Calculated properties

crystal, space group, theory, density [g/cm³], energy above competing phases [meV/atom], cohesive energy [eV/atom]
CsYS2, R-3m, r2SCAN+rVV10, 4.14, -109, 5.00